Computed values

When NbFeNi2 (space group No. 139) is calculated with r2SCAN with spin–orbit coupling, the orbital moment μ_L of Fe for spins parallel to the c axis is 0.050 Bohr magnetons, the orbital moment μ_L of Ni for spins parallel to the c axis is 0.010 Bohr magnetons and the orbital contribution to the Ni magnetic moment with spins oriented along the a axis is 0.014 Bohr magnetons.
When TaMnNi2 (space group No. 123) is calculated with r2SCAN with spin–orbit coupling, the orbital moment μ_L of Ta for spins parallel to the c axis is -0.045 Bohr magnetons, the orbital moment μ_L of Ni for spins parallel to the c axis is 0.013 Bohr magnetons, the orbital contribution to the Ta magnetic moment with spins oriented along the a axis is -0.035 Bohr magnetons and the orbital contribution to the Ni magnetic moment with spins oriented along the a axis is 0.008 Bohr magnetons.
When Y6VBi2 (space group P-62m) is calculated with r2SCAN with spin–orbit coupling, the orbital moment μ_L of V for spins parallel to the c axis is -0.031 Bohr magnetons and the orbital contribution to the V magnetic moment with spins oriented along the a axis is -0.040 Bohr magnetons.
When Ti8CoAg3 (space group No. 123) is calculated with r2SCAN with spin–orbit coupling, the orbital moment μ_L of Co for spins parallel to the c axis is 0.034 Bohr magnetons.
We ran r2SCAN with spin–orbit coupling on Cr2CoRh (space group Pmmm) and found that its Co orbital magnetic moment (spin quantization axis along b) is 0.072 Bohr magnetons and its Rh orbital magnetic moment (spin quantization axis along b) is 0.018 Bohr magnetons.
We ran r2SCAN with spin–orbit coupling on VPt6Sb (space group No. 123) and found that its orbital moment μ_L of V for spins parallel to the c axis is 0.042 Bohr magnetons and its orbital contribution to the V magnetic moment with spins oriented along the a axis is 0.059 Bohr magnetons.
When Hf6Co5Ni (space group No. 71) is calculated with r2SCAN with spin–orbit coupling, the orbital contribution to the Ni magnetic moment with spins oriented along the a axis is 0.038 Bohr magnetons and the orbital moment μ_L of Ni for spins parallel to the c axis is 0.042 Bohr magnetons.
When BaSrMnWO6 (space group No. 216) is calculated with r2SCAN with spin–orbit coupling, the Mn orbital magnetic moment (spin quantization axis along [1 −1 1]) is 0.012 Bohr magnetons and the Mn orbital magnetic moment (spin quantization axis along [110]) is 0.012 Bohr magnetons.
When RhPd8Cu2 (space group No. 12) is calculated with r2SCAN with spin–orbit coupling, the Cu orbital magnetic moment (spin quantization axis along b) is 0.003 Bohr magnetons.
When NbCoRu (space group No. 194) is calculated with r2SCAN with spin–orbit coupling, the orbital moment μ_L of Nb for spins parallel to the c axis is -0.005 Bohr magnetons, the orbital contribution to the Nb magnetic moment with spins oriented along the a axis is -0.003 Bohr magnetons and the orbital contribution to the Co magnetic moment with spins oriented along the a axis is 0.031 Bohr magnetons.
When La2Mn3FeSi4 (space group P-4m2) is calculated with r2SCAN with spin–orbit coupling, the orbital moment μ_L of Fe for spins parallel to the c axis is 0.029 Bohr magnetons, the orbital contribution to the La magnetic moment with spins oriented along the a axis is -0.002 Bohr magnetons and the orbital contribution to the Fe magnetic moment with spins oriented along the a axis is 0.027 Bohr magnetons.
When AgZn2MnSe4 (space group No. 121) is calculated with r2SCAN with spin–orbit coupling, the orbital moment μ_L of Ag for spins parallel to the c axis is 0.002 Bohr magnetons and the orbital contribution to the Ag magnetic moment with spins oriented along the a axis is 0.007 Bohr magnetons.
We ran r2SCAN with spin–orbit coupling on Y5CoRh4 (space group No. 123) and found that its orbital moment μ_L of Co for spins parallel to the c axis is 0.051 Bohr magnetons and its orbital contribution to the Co magnetic moment with spins oriented along the a axis is 0.054 Bohr magnetons.
When LiCrGe2O6 (space group C2/c) is calculated with r2SCAN with spin–orbit coupling, the Cr orbital magnetic moment (spin quantization axis along b) is -0.028 Bohr magnetons.
When Y2MgCo2 (space group No. 71) is calculated with r2SCAN with spin–orbit coupling, the orbital magnetic moment of cobalt with spins along [1 −0.42 0] is 0.061 Bohr magnetons and the Co orbital magnetic moment (spin quantization axis along [340]) is 0.065 Bohr magnetons.
When WMnP (space group Pnma) is calculated with r2SCAN with spin–orbit coupling, the Mn orbital magnetic moment (spin quantization axis along b) is 0.087 Bohr magnetons.
When Y2Cr2O7 (space group No. 88) is calculated with r2SCAN with spin–orbit coupling, the orbital moment μ_L of Cr for spins parallel to the c axis is -0.031 Bohr magnetons.
When FeAuSn2 (space group No. 164) is calculated with r2SCAN with spin–orbit coupling, the orbital contribution to the Fe magnetic moment with spins oriented along the a axis is 0.060 Bohr magnetons and the orbital contribution to the Au magnetic moment with spins oriented along the a axis is 0.011 Bohr magnetons.
We ran r2SCAN with spin–orbit coupling on LaFeC2 (space group No. 9) and found that its Fe orbital magnetic moment (spin quantization axis along b) is 0.035 Bohr magnetons.